Simulation summary

With r2SCAN+rVV10, we obtain for C8H4Cl12CuN6 (No. 2) a nearest neighbours (N–H) of 1.02 Å, a nearest neighbours (C–N) of 1.30 Å, a nearest neighbours (C–C) of 1.55 Å, a nearest neighbours (C–Cl) of 1.77 Å and a nearest neighbours (Cu–N) of 1.93 Å. Calculations on CsAsH2 (No. 59) with r2SCAN+rVV10 yield a nearest neighbours (As–H) of 1.53 Å and a nearest neighbours (Cs–H) of 3.11 Å. With DFT-r2SCAN, we obtain for Ca4Cu2Au5 (No. 10) a nearest neighbours (Cu–Cu) of 2.34 Å, a nearest neighbours (Cu–Au) of 2.54 Å, a nearest neighbours (Au–Au) of 2.85 Å, a nearest neighbours (Ca–Au) of 3.04 Å and a nearest neighbours (Ca–Cu) of 3.04 Å. Calculations on HfZrMo (No. 107) with DFT-r2SCAN yield a nearest neighbours (Hf–Mo) of 2.84 Å and a nearest neighbours (Zr–Mo) of 2.87 Å. Calculations on CaMnF4 (P4/nbm) with r2SCAN+U yield a nearest neighbours (Mn–F) of 2.08 Å and a nearest neighbours (Ca–F) of 2.34 Å. Calculations on Pd2Au4Bi3 (C2/m) with DFT-r2SCAN yield a nearest neighbours (Au–Bi) of 2.87 Å and a nearest neighbours (Pd–Bi) of 2.89 Å. Calculations on La3Pt2Sn3 (No. 63) with DFT-r2SCAN yield a nearest neighbours (Pt–Sn) of 2.72 Å, a nearest neighbours (La–Pt) of 3.18 Å and a nearest neighbours (La–Sn) of 3.28 Å. Calculations on Rh2CuAl3 (No. 65) with DFT-r2SCAN yield a nearest neighbours (Rh–Al) of 2.56 Å and a nearest neighbours (Cu–Al) of 2.57 Å. With r2SCAN+rVV10, we obtain for Tl2Au2ThTe4 (C2/m) a nearest neighbours (Au–Te) of 2.74 Å, a nearest neighbours (Th–Te) of 3.14 Å and a nearest neighbours (Tl–Te) of 3.35 Å. Calculations on CuAl2(SeO3)4 (P21/c) with r2SCAN+rVV10 yield a nearest neighbours (Se–O) of 1.67 Å, a nearest neighbours (Al–O) of 1.84 Å and a nearest neighbours (Cu–O) of 1.90 Å. With r2SCAN+rVV10, we obtain for PdPtSe4 (No. 10) a nearest neighbours (Pt–Se) of 2.50 Å and a nearest neighbours (Pd–Se) of 2.52 Å. Calculations on KNaFeCl4 (No. 4) with r2SCAN+U+rVV10 yield a nearest neighbours (Fe–Cl) of 2.30 Å, a nearest neighbours (Na–Cl) of 2.86 Å and a nearest neighbours (K–Cl) of 3.07 Å. With DFT-r2SCAN, we obtain for CeNiRhAs2 (No. 129) a nearest neighbours (Ni–As) of 2.44 Å, a nearest neighbours (Rh–As) of 2.44 Å and a nearest neighbours (Ce–Ni) of 3.17 Å. With DFT-r2SCAN, we obtain for TmYO2(OH)2 (No. 6) a nearest neighbours (O–H) of 0.96 Å, a nearest neighbours (Tm–O) of 2.23 Å and a nearest neighbours (Y–O) of 2.26 Å. Calculations on WBe22 (No. 227) with DFT-r2SCAN yield a nearest neighbours (Be–Be) of 2.05 Å and a nearest neighbours (W–Be) of 2.50 Å. Calculations on CoAuTe2 (No. 166) with DFT-r2SCAN yield a nearest neighbours (Co–Te) of 2.55 Å and a nearest neighbours (Au–Te) of 2.60 Å. Calculations on TaCo2Pd (No. 123) with DFT-r2SCAN yield a nearest neighbours (Co–Pd) of 2.61 Å and a nearest neighbours (Ta–Co) of 2.61 Å. Calculations on ordered Au2In0.5Al0.5 (No. 11) with DFT-r2SCAN yield a nearest neighbours (Au–Al) of 2.53 Å and a nearest neighbours (Au–In) of 2.79 Å. With DFT-r2SCAN, we obtain for Ho3Ni6Si2 (Im-3m) a nearest neighbours (Ni–Si) of 2.38 Å and a nearest neighbours (Ho–Ni) of 2.78 Å. Calculations on Fe4CoRh (No. 12) with DFT-r2SCAN yield a nearest neighbours (Fe–Fe) of 2.47 Å, a nearest neighbours (Fe–Co) of 2.48 Å and a nearest neighbours (Fe–Rh) of 2.54 Å. With DFT-r2SCAN, we obtain for BiP3O9 (C2221) a nearest neighbours (P–O) of 1.47 Å and a nearest neighbours (Bi–O) of 2.28 Å. Calculations on La11Mg9Ag4 (Cmmm) with DFT-r2SCAN yield a nearest neighbours (La–Ag) of 3.16 Å, a nearest neighbours (Mg–Mg) of 3.18 Å, a nearest neighbours (Mg–Ag) of 3.23 Å and a nearest neighbours (La–Mg) of 3.42 Å. With r2SCAN+U, we obtain for Cr2GeO4F2 (No. 62) a nearest neighbours (Ge–O) of 1.76 Å and a nearest neighbours (Cr–F) of 1.92 Å. With DFT-r2SCAN, we obtain for ordered LaPt2Ge0.5Si1.5 (No. 115) a nearest neighbours (Pt–Si) of 2.45 Å, a nearest neighbours (Pt–Ge) of 2.49 Å and a nearest neighbours (La–Ge) of 3.24 Å.